Q: What does r2SCAN+rVV10 shifted to the HSE06 gap give for Sn5TeSe4 (I4)?
A: The theoretical onset above band gap is 0.04 eV, the onset of direct absorption at 10 per μm is 0.62 eV, the direct absorption at 589 nm is 82 per μm and the efficiency of an ideal solar cell 0.5 μm thick by direct absorption is 16.0 %.

Q: What does r2SCAN+rVV10 shifted to the HSE06 gap give for Cs2GeBr2Cl4 (I4/mmm)?
A: The theoretical onset above band gap is 0.50 eV, the onset of direct absorption at 10 per μm is 3.97 eV, the direct absorption at 589 nm is 0.00 per μm and the efficiency of an ideal solar cell 0.5 μm thick by direct absorption is 2.9 %.

Q: What does r2SCAN+U shifted to the HSE06 gap give for NiTcO5 (C2/c)?
A: The theoretical onset above band gap is 0.62 eV, the onset of direct absorption at 10 per μm is 3.41 eV, the direct absorption at 589 nm is 0.00 per μm and the efficiency of an ideal solar cell 0.5 μm thick by direct absorption is 7.4 %.

Q: What does r2SCAN+rVV10 shifted to the HSE06 gap give for LiBaSbSe3 (Pbam)?
A: The theoretical onset above band gap is 0.32 eV, the onset of direct absorption at 10 per μm is 2.87 eV, the direct absorption at 589 nm is 0.00 per μm and the efficiency of an ideal solar cell 0.5 μm thick by direct absorption is 11.0 %.

Q: What does r2SCAN+rVV10 shifted to the HSE06 gap give for the cesium beryllium antimonide Cs4BeSb2 (R-3m)?
A: The theoretical onset above band gap is 0.38 eV, the onset of direct absorption at 10 per μm is 2.34 eV, the direct absorption at 589 nm is 0.84 per μm and the efficiency of an ideal solar cell 0.5 μm thick by direct absorption is 16.4 %.

Task: estimate the r2SCAN+rVV10 shifted to the HSE06 gap result for C14H6CrO6S (P-1).
Answer: theoretical onset above band gap 0.01 eV, onset of direct absorption at 10 per μm 2.28 eV, direct absorption at 589 nm 0.00 per μm and efficiency of an ideal solar cell 0.5 μm thick by direct absorption 13.6 %

Task: estimate the r2SCAN+rVV10 shifted to the HSE06 gap result for the barium silver telluride BaAg2Te2 (P-3m1).
Answer: theoretical onset above band gap 0.08 eV, onset of direct absorption at 10 per μm 2.60 eV, direct absorption at 589 nm 2.9 per μm and efficiency of an ideal solar cell 0.5 μm thick by direct absorption 24.0 %

Task: estimate the r2SCAN shifted to the HSE06 gap result for the barium silver sulfide Ba2Ag8S7 (Pmn21).
Answer: theoretical onset above band gap 0.18 eV, onset of direct absorption at 10 per μm 2.64 eV, direct absorption at 589 nm 0.60 per μm and efficiency of an ideal solar cell 0.5 μm thick by direct absorption 17.9 %

Q: What does r2SCAN+rVV10 shifted to the HSE06 gap give for TlOBr (Pmmn)?
A: The theoretical onset above band gap is 0.31 eV, the onset of direct absorption at 10 per μm is 2.70 eV, the direct absorption at 589 nm is 2.1 per μm and the efficiency of an ideal solar cell 0.5 μm thick by direct absorption is 20.0 %.

Q: What does r2SCAN shifted to the HSE06 gap give for Ca9B2C4Cl8 (Cmcm)?
A: The theoretical onset above band gap is 0.25 eV, the onset of direct absorption at 10 per μm is 2.86 eV, the direct absorption at 589 nm is 0.00 per μm and the efficiency of an ideal solar cell 0.5 μm thick by direct absorption is 12.6 %.

Q: What does r2SCAN+rVV10 shifted to the HSE06 gap give for the barium arsenide BaAs (Immm)?
A: The theoretical onset above band gap is 0.61 eV, the onset of direct absorption at 10 per μm is 2.19 eV, the direct absorption at 589 nm is 9.2 per μm and the efficiency of an ideal solar cell 0.5 μm thick by direct absorption is 14.5 %.

Task: estimate the r2SCAN+rVV10 shifted to the HSE06 gap result for RbAuSe2S (C2/c).
Answer: theoretical onset above band gap 0.21 eV, onset of direct absorption at 10 per μm 2.50 eV, direct absorption at 589 nm 0.00 per μm and efficiency of an ideal solar cell 0.5 μm thick by direct absorption 14.4 %

Task: estimate the r2SCAN+rVV10 shifted to the HSE06 gap result for FrCeAgS3 (Cmcm).
Answer: theoretical onset above band gap 0.24 eV, onset of direct absorption at 10 per μm 2.26 eV, direct absorption at 589 nm 2.1 per μm and efficiency of an ideal solar cell 0.5 μm thick by direct absorption 18.8 %

Q: What does r2SCAN shifted to the HSE06 gap give for RbDy2CuSeS3 (Cmcm) (remark: 4f levels left out)?
A: The theoretical onset above band gap is 0.45 eV, the onset of direct absorption at 10 per μm is 3.56 eV, the direct absorption at 589 nm is 0.77 per μm and the efficiency of an ideal solar cell 0.5 μm thick by direct absorption is 10.9 %.

Task: estimate the r2SCAN+rVV10 shifted to the HSE06 gap result for CuGa4AlTe8 (P-42m).
Answer: theoretical onset above band gap 0.23 eV, onset of direct absorption at 10 per μm 2.24 eV, direct absorption at 589 nm 8.8 per μm and efficiency of an ideal solar cell 0.5 μm thick by direct absorption 24.9 %

Q: What does r2SCAN+rVV10 shifted to the HSE06 gap give for K4AsH (C2/c)?
A: The theoretical onset above band gap is 0.10 eV, the onset of direct absorption at 10 per μm is 1.42 eV, the direct absorption at 589 nm is 22 per μm and the efficiency of an ideal solar cell 0.5 μm thick by direct absorption is 29.4 %.